Q: What does MACE-MPA-0+D3(BJ) (machine-learned potential) give for the Se_{Cl} defect (2-fold site) in BrCl2OTa (No. 12) (1 in 12)?
A: The substitution energy is 1.62 eV.

Task: estimate the r2SCAN+rVV10 result for As3ClO6Pb2 (No. 62).
Answer: layer electron affinity 2.37 eV, layer thickness between outermost nuclei 7.98 Å, layer spacing in the crystal 9.68 Å and shortest contact between layers 3.27 Å

Task: estimate the r2SCAN meta-GGA result for Ag5Al2La (No. 71).
Answer: shear modulus 23.6 GPa, Young's modulus 64.6 GPa, Poisson ratio 0.37, density 7.54 g/cm³, hydrostatic bulk modulus 81.4 GPa and universal anisotropy index 2.0

Task: estimate the r2SCAN+rVV10 result for C10H8F2O2 (No. 2).
Answer: energy above hull 505 meV/atom, cohesive energy 4.84 eV/atom and density 1.72 g/cm³

Task: estimate the Meep, on r2SCAN+rVV10 result for CaGe2Ni2 (No. 139).
Answer: wire-grid extinction ratio at 193 nm 22.1 dB and wire-grid transmittance at 193 nm 28 %

Task: estimate the r2SCAN meta-GGA result for BaOs2O6 (P-31m).
Answer: Neel temperature 396 K, mean field temperature 1010 K and Curie Weiss temperature -1080 K

Task: estimate the DFT (PBEsol) result for In3Se2S2 (C2/m).
Answer: lowest optical phonon at the zone centre (negative if imaginary) 55.73 cm⁻¹

Task: estimate the r2SCAN meta-GGA result for N5Zr4 (No. 87).
Answer: states at the Fermi level per eV per atom of its element (Zr 4d) 0.32 and states at the Fermi level per eV per atom of its element (N 2p) 0.077

Q: What does r2SCAN+rVV10 give for Pb2SCl2 (P-3m1)?
A: The formation energy is -1.08 eV/atom.

Task: estimate the r2SCAN+rVV10 result for Fr2O3Pu (No. 36).
Answer: formation energy -2.42 eV/atom

Task: estimate the r2SCAN shifted to the HSE06 gap+SOC result for Bi2Sr2Zn (No. 57).
Answer: refractive index at long wavelengths 4.01, electronic permittivity 16.1, refractive index at 589 nm 3.98, birefringence at long wavelengths 1.004, birefringence at 589 nm 0.586 and onset of direct absorption at 1 per μm 0.28 eV

Q: What does TASK give for Ba3W2N6 (I4/mmm)?
A: The density of states within about 0.4 eV of the Fermi level is 0.092 states/eV per atom.